{"compound": "tetragonal SnAuPd₆", "space_group": "P4/mmm", "method": "r2SCAN", "interband imaginary permittivity ε″ at 0.5 eV": 92, "interband imaginary permittivity ε″ at 0.75 eV": 54, "interband imaginary permittivity ε″ at 1 eV": 31, "interband imaginary permittivity ε″ at 1.25 eV": 25, "interband imaginary permittivity ε″ at 1.5 eV": 22, "interband imaginary permittivity ε″ at 2 eV": 17}
{"compound": "W2RuSi3", "space_group": "P212121", "method": "r2SCAN", "formation energy [eV/atom]": -0.28}
{"compound": "cubic Ga₇Ca₁₁", "space_group": "Fm-3m", "method": "r2SCAN", "shear elastic modulus [GPa]": 23.4, "elastic modulus [GPa]": 57.7, "Poisson's ratio": 0.23, "mass per unit volume [g/cm³]": 3.00, "bulk modulus under hydrostatic loading [GPa]": 35.8, "universal anisotropic index": 0.05}
{"compound": "LaNiCuZn2", "space_group": "Imm2", "method": "r2SCAN", "Ni NQCC (absolute value) [MHz]": 11.9, "highest-frequency Ni NQR line [MHz]": 5.95, "zz component of the Cu electric-field-gradient tensor in its principal axis system [×10²¹ V/m²]": -1.52, "electric field gradient asymmetry η at the copper nucleus": 0.16, "Cu NQCC (absolute value) [MHz]": 8.09, "highest-frequency Cu NQR line [MHz]": 4.06}
{"compound": "tetragonal PtFr₄S", "space_group": "P4/mmm", "method": "r2SCAN shifted to the HSE06 gap", "calculated absorption threshold measured from the band-gap energy [eV]": 0.41, "direct absorption edge (α = 10 μm⁻¹) [eV]": 2.96, "optical absorption coefficient for vertical transitions at a wavelength of 589 nm [per μm]": 1.4, "maximum theoretical PV efficiency for a 0.5-micrometer-thick absorber (direct absorption only) [%]": 16.9}
{"compound": "V3O6(AsO4)", "space_group": "P-4m2", "method": "r2SCAN+rVV10", "number of 3d electrons per vanadium atom in filled states": 2.9, "centroid of the occupied V 3d PDOS (E_VBM = 0) [eV]": -3.90, "number of 4s electrons per arsenic atom in filled states": 0.5, "centroid of the occupied As 4s PDOS (E_VBM = 0) [eV]": -8.98, "number of 4p electrons per arsenic atom in filled states": 1.1, "centroid of the occupied As 4p PDOS (E_VBM = 0) [eV]": -5.22}
{"compound": "cubic ZnCuPtHf", "space_group": "F-43m", "method": "r2SCAN", "remark": "metallic, and in good metals electrons carry most of the heat", "B/G": 6.72, "longitudinal speed of sound [km/s]": 3.87, "transverse elastic wave velocity v_t [km/s]": 1.36, "mean sound velocity v_m [km/s]": 1.55, "θ_Debye [K]": 185, "κ_min [W/mK]": 0.59}
{"compound": "rhombohedral Ga₂Cr₅C₃", "space_group": "R-3m", "system": "at 8 gigapascals", "method": "r2SCAN", "calculated electronic band gap [eV]": 0.00}
{"compound": "trigonal TeP₂O₆F₂", "space_group": "P-3", "system": "neutral oxygen self-interstitial, 33-atom host supercell, chemical potentials taken from the elemental phases", "method": "SevenNet-0+D3(BJ) (machine-learned potential)", "E_form [eV]": 1.17}
{"compound": "orthorhombic caesium sulfate", "method": "r2SCAN", "shear elastic modulus [GPa]": 12.8, "elastic modulus [GPa]": 33.2, "Poisson's ratio": 0.29, "mass per unit volume [g/cm³]": 4.23, "bulk modulus under hydrostatic loading [GPa]": 26.9, "universal anisotropic index": 0.05, "lab value": "density 4.24 g/cm³ (orthorhombic, 293 K), bulk modulus 28.4 GPa"}
{"compound": "(100)-oriented tetragonal Rh₅Ta₄ surface", "space_group": "I4/mmm", "system": "4.2 Å thick layer", "method": "r2SCAN", "E_surf [J/m2]": 2.89}
{"compound": "rhombohedral TiMn₂CoO₆", "space_group": "R3", "method": "r2SCAN+U", "formation energy [eV/atom]": -2.24}